Simulation summary

DFT (PBEsol) run on cubic Zn3NSb in #221 finished: unit cell volume = 75.29 Å³, number of atoms in the cell = 5, volume per atom = 15.06 Å³
r2SCAN+D3(BJ) run on monoclinic C6H4ClNO in #4 finished: unit cell volume = 299.2 Å³, number of atoms in the cell = 26
DFT (PBEsol) run on tetragonal Hf5Fe4Ge in #123 finished: unit cell volume (Z = 1) = 156.0 Å³
r2SCAN+U run on rhombohedral LiUF6 in #148 finished: unit cell volume (hexagonal axes, 24 atoms) = 338.4 Å³, volume per atom = 14.10 Å³
EAM (force field) run on Pd3Ag in C2/m finished: unit cell volume (8 atoms) = 121.8 Å³
PET-OMat-S (machine-learned potential) run on RuGe in P6/mmm finished: unit cell volume (Z = 3) = 100.9 Å³
BEEF-vdW run on monoclinic Bi3SbO2Te4 in #8 finished: unit cell volume = 618.4 Å³, number of formula units Z = 2
DFT (PBEsol) run on monoclinic FePd4CoPt3 in #8 finished: unit cell volume = 253.4 Å³, number of atoms in the cell = 18
BEEF-vdW run on orthorhombic La3Rh2CdGa2 in #38 finished: unit cell volume = 397.3 Å³, number of formula units Z = 2
DFT (PBEsol) run on trigonal InAl5N5Sb in #156 finished: unit cell volume = 160.5 Å³, number of atoms in the cell = 12
PET-OMat-S (machine-learned potential) run on tetragonal InHf4N4 in #87 finished: unit cell volume (18 atoms) = 257.5 Å³
r2SCAN+rVV10 run on BaCaTe2 in P-3m1 finished: unit cell volume (12 atoms) = 448.0 Å³
MACE-MPA-0 (machine-learned potential) run on hcp Sc in P63/mmc finished: unit cell volume (2 atoms) = 48.63 Å³
r2SCAN meta-GGA run on trigonal Sc3PtZn2 in #164 finished: unit cell volume (6 atoms) = 108.4 Å³
DFT (PBEsol) run on orthorhombic WMoRu5Ag in #38 finished: unit cell volume (Z = 2) = 225.7 Å³, volume per atom = 14.11 Å³
r2SCAN+U+rVV10 run on tetragonal Fe3S2I5 in #82 finished: unit cell volume = 1379 Å³, number of formula units Z = 4, volume per atom = 34.47 Å³